HfTi2VO8 (space group C222)
functional: SCAN
remark: doubtful: it includes the strain energy of another functional's geometry
formation energy: -3.30 eV/atom